DFT results

Calculations on Y2MgZn4Ga3 in P-4m2 with r2SCAN meta-GGA yield a colour CIELAB (L*) of 78, a colour CIELAB (a*) of 0.00, a colour CIELAB (b*) of 1 and a colour CIELAB (C*) of 1.
Calculations on HfZrPt in P4/mmm, tetragonal with r2SCAN meta-GGA yield a colour CIELAB (L*) of 82, a colour CIELAB (a*) of 1, a colour CIELAB (b*) of 4 and a colour CIELAB (C*) of 4.